Simulation summary

Crystal	Symmetry	System	Theory	Remark	Result
tetragonal CoPd2Au	P4/mmm, tetragonal	-	r²SCAN	-	Co 3d PDOS per atom integrated over occupied states 7.6; centroid of the occupied Co 3d PDOS (E_F = 0) -2.67 eV; Pd 4d PDOS per atom integrated over occupied states 9.4; centroid of the occupied Pd 4d PDOS (E_F = 0) -2.80 eV; Au 5d PDOS per atom integrated over occupied states 9.7; centroid of the occupied Au 5d PDOS (E_F = 0) -4.31 eV
orthorhombic CoIr3	Pmm2, orthorhombic	-	r²SCAN	-	E_f 0.0 eV atom⁻¹
tetragonal RuPtNi3Al5	P4mm, tetragonal	-	BLYP	-	calculated bandgap energy 0.0 eV
tetragonal Cu2InGaSe4	I-42m, tetragonal	electrons	r2SCAN + spin-orbit coupling	The undoped crystal's own electrons and holes change the coefficient by 10 μV/K or more up to 10¹⁸ per cm³ at 600 K and up to 10¹⁹ at 900 K, and the second set's often at heavier doping and lower temperature too. Those values hang on the gap, and on giving electrons and holes the same relaxation time. r2SCAN usually makes a gap too narrow. HSE06 gives these bands a gap of 0.78 eV	largest ratio of power factor to scattering time at 300 K 1.6 ×10¹⁰ W/(m K² s); largest ratio of power factor to scattering time at 600 K 6.7 ×10¹⁰ W/(m K² s); largest ratio of power factor to scattering time at 900 K 15 ×10¹⁰ W/(m K² s)
rhombohedral CmSb5O12	R-3m, rhombohedral	-	HSE	-	calculated E_g (direct) 4.87 eV; calculated fundamental gap including spin–orbit effects 4.27 eV
cubic NbFe4Rh	F-43m, cubic	-	r²SCAN	-	bulk modulus 188 GPa
monoclinic Ca2Ge3O8	C2/m, monoclinic	(110) face, 5.1-Å-thick slab	SevenNet-l3i5 (machine-learned potential)	-	surface energy γ 0.7 J m⁻²
Fm-3m CsF(100) on top of P2/c MgWO4(010)	-	-	r2SCAN+rVV10 with HSE06 band edges	-	valence band discontinuity ΔE_v (positive if higher in CsF) -0.75 eV; conduction band discontinuity ΔE_c (positive if higher in CsF) 1.78 eV
TaMn4Ru	F-43m	-	GGA-PBEsol	-	density of states within about 0.2 eV of the Fermi energy 0.951 states/eV per atom
monoclinic FeNbS5	P2_1/m, monoclinic	300 K	r2SCAN+rVV10	-	50% thermal conductivity accumulation frequency at 100 nm grain size 73 cm-1; 90% thermal conductivity accumulation frequency at 100 nm grain size 214 cm-1
cubic IrSn2	Fm-3m, cubic	-	r²SCAN	-	(1/ρ)(dρ/dT) at 300 K 0.35 % per K; electrical resistivity at 77 K 2.9 micro-ohm cm; electrical resistivity ρ at 300 K of a 8 nm wire oriented along the most favourable of the three axes 30 micro-ohm cm; current-weighted carrier mean free path ℓ (300 K) 8.5 nm; Drude relaxation time at 300 K 9.0 fs; Wiedemann–Franz electronic thermal conductivity at 300 K 49 W/m·K
FeCuSb2	P-3m1	-	r²SCAN	-	net magnetization 0.0 μB/atom
hexagonal Nb2VB6	P6/mmm, hexagonal	-	r²SCAN	-	unscreened Drude plasma frequency ħω_p 5.30 eV; position of the lowest plasmon resonance 22.82 eV; plasmonic quality factor −ε_1/ε_2 at 633 nm 0.57; solar absorptivity of the opaque material 32 %; daylight transmission at 10 nm thickness 29 %; average imaginary part of the interband relative permittivity (800–2500 nm) 51
orthorhombic Mg3Pd2In9	Immm, orthorhombic	-	r²SCAN	-	E_f -0.2 eV atom⁻¹
Cs3BiO3	P213	at 300 K	r2SCAN+rVV10	-	50% thermal conductivity accumulation frequency at 100 nm grain size 22 cm-1; 90% thermal conductivity accumulation frequency at 100 nm grain size 68 cm-1
monoclinic Na2Mg2O3	P2_1/c, monoclinic	(11-3) face	r²SCAN	-	surface energy γ 1.0 J m⁻²
Ba2CoRuO6	C2/m	-	r2SCAN+U	-	stiffness matrix element C46 2.9 GPa
orthorhombic LaCuAu3	Cmcm, orthorhombic	-	r²SCAN	-	density of states at the Fermi level 0.38 per eV per atom
rhombohedral La3MnPt8	R3m, rhombohedral	-	r²SCAN	-	mean atomic volume 19 Å^3/atom
glassy Ga40O60	-	tellurium incorporated on the gallium site (TeGa)	HSE	this method missed its lab check; a learned potential made the glass	1σ site-to-site variation in the vertical trap level above E_V, charge state change +2 to +3 0.55 eV; 1σ site-to-site variation in the vertical trap level above E_V, charge state change +2 to +1 0.37 eV; 1σ site-to-site variation in the vertical trap level above E_V, charge state change 0 to +1 0.24 eV
monoclinic AgNb4P2S20	C2/c, monoclinic	-	r2SCAN+rVV10	-	Ag 4d partial density of states at the Fermi level per eV per Ag atom 0.003; Nb 4d partial density of states at the Fermi level per eV per Nb atom 0.54; P 3p partial density of states at the Fermi level per eV per P atom 0.003; S 3p partial density of states at the Fermi level per eV per S atom 0.047
rhombohedral Ta7Cr	R-3m, rhombohedral	-	r²SCAN	-	net magnetization 0.0 μB/atom
Mn2RuSi	F-43m	-	r²SCAN	-	mean Bader atomic volume of manganese 10.5 Å³; mean Bader atomic volume of ruthenium 16.7 Å³; mean Bader atomic volume of silicon 13.0 Å³
YbMo2Al4	I4/mmm	-	r²SCAN	-	modulus of rigidity (G) 88.1 GPa; E-modulus 217 GPa; Poisson's ratio (μ) 0.23; density ρ 6.57 g/cc; inverse volume compressibility 133 GPa; universal elastic anisotropy index 0.12
monoclinic RuAs4	P2_1/c, monoclinic	-	r2SCAN shifted to the HSE06 gap	-	long-wavelength index of refraction 4.34; ion-clamped dielectric constant 18.8; real part of the complex refractive index at 589 nm 4.91; static electronic birefringence 0.335; birefringence at 589 nm 0.428; direct absorption edge (α = 1 μm⁻¹) 0.96 eV
triclinic Ba2B10O17	P-1, triclinic	holes	r2SCAN + spin-orbit coupling	The holes are so heavy that they may hop rather than move in bands, which the calculation assumes	S at carrier concentration 1e+18 cm⁻³ and T = 900 K 786 μV K⁻¹; S at carrier concentration 1e+19 cm⁻³ and T = 900 K 588 μV K⁻¹; S at carrier concentration 1e+20 cm⁻³ and T = 900 K 389 μV K⁻¹; S at carrier concentration 1e+21 cm⁻³ and T = 900 K 190 μV K⁻¹
hexagonal SrGaGe	P6_3/mmc, hexagonal	-	r²SCAN	-	unscreened Drude plasma frequency ħω_p 2.86 eV; smallest principal Drude plasma energy ħω_p 2.47 eV; position of the lowest plasmon resonance 12.90 eV; solar absorptivity of the opaque material 53 %; bandwidth of hyperbolic dispersion 0.23 eV
monoclinic Fe5RuAl6	P2/m, monoclinic	-	r²SCAN	-	volume dependence of the magnetic moment, ∂ln m/∂ln V 2.26; inverse volume compressibility 142 GPa
triclinic C32H28Ag2F2N2O4	P-1, triclinic	-	r2SCAN + spin-orbit coupling	-	valence-band spin-splitting energy 0.00 meV; valence-band spin-splitting coefficient α 0.00 eV Å; spin splitting Δ_CB 0.00 meV; spin-splitting strength α in the conduction band 0.00 eV Å
alpha-magnesium dihydride	-	at p = 3 GPa	r²SCAN	doubtful: two programs disagree under PBEsol	average linear CTE at 300 K 3.423 ×10⁻⁶ K⁻¹
Co2Cu3Pt3	Pm	-	HSE	-	calculated bandgap energy 0.0 eV
monoclinic P2NHF4	P2_1/c, monoclinic	-	r2SCAN+rVV10	-	F 2p PDOS per atom integrated over occupied states 5.5; occupied F 2p band center relative to the valence band maximum -5.23 eV